DFT results

Compound; Symmetry; Case; Theory; Remark; Result
Ir4CuAl5; P4/mmm; -; r²SCAN; -; bulk modulus B 223 GPa
La3Pd2NiSn3; P-62m; (10-10) surface, 6.6 Å film; r²SCAN+rVV10; -; calculated band gap E_g 0.00 eV
C12H15Cl2CoN4O; P-1; -; r²SCAN+rVV10 shifted to the HSE06 gap; -; "n_∞ 1.82; electronic contribution to the dielectric constant 3.31; optical constant n at 589 nm 1.87; birefringence Δn at long wavelengths 0.164; birefringence Δn at 589 nm 0.186; Abbe number (ν_d) 20"
Y2Pt4GeSi3; P-4m2; -; r²SCAN; -; "average Bader volume per Y atom 15.0 Å3; average Bader volume per Pt atom 23.6 Å3; average Bader volume per Ge atom 14.3 Å3; average Bader volume per Si atom 12.0 Å3"
Cu3Au-type PtNi3; -; platinum-site arsenic (AsPt), 1 in every 8 substituted; PBEsol; doubtful: the average over energy may be far from the value at the Fermi level itself, and can even change the other way; spin polarization near the Fermi level -44.14 %
Mg2NiIrO6; P21/c; -; r²SCAN+U; -; "C44 72.8 GPa; C55 79.5 GPa; C66 77.0 GPa; C15 2.2 GPa; C25 3.4 GPa; C35 0.6 GPa"
NpRh8; I4/mmm; -; r²SCAN; -; "density 13.29 g/cm³; formation energy ΔE_cp relative to the most competing phases 60 meV per atom; E_coh 5.51 eV atom⁻¹; DOS at the Fermi level 1.15 per eV per atom"
K6Na3GaP4; P63/mmc; -; HSE06; -; calculated band gap E_g 1.71 eV
BaAgBi3; Pmn21; -; r²SCAN+rVV10; -; resistivity–mean free path product along the worst axis 35.8 ×10⁻¹⁶ Ω m²
In2WO6; P2/c; -; HSE06; -; calculated band gap E_g 3.88 eV
(10-1) Nb2S3 surface; P21/m; S termination above S and S; r²SCAN; -; surface energy γ 0.24 J m⁻²
La3NiIr; C2/m; -; r²SCAN; -; "iridium 5d occupation number per atom 8.0; E_F-referenced center of mass of the occupied Ir 5d partial DOS -2.83 eV"